DFT results

| Compound | Symmetry | System | Method | Remark | Result |
|---|---|---|---|---|---|
| 2H-SnS2 | P-3m1 | electrons | PBEsol on HSE06 bands | The power factor isn't converged with the carriers' mesh of wavevectors | conductivity mass at 300 K (a) 0.36 m_e; conductivity mass at 300 K (c) 1.0 m_e |
| orthorhombic yttrium(III) fluoride | - | conduction electrons | PBEsol on HSE06 bands | Along at least one direction, the mobility isn't converged; At their thermal speed the carriers would travel less than 0.5 nm between collisions, so transport in bands, which the calculation assumes, doesn't hold | conductivity mass at 300 K (a) 16 m_e; conductivity mass at 300 K (b) 2.3 m_e; conductivity mass at 300 K (c) 2.0 m_e |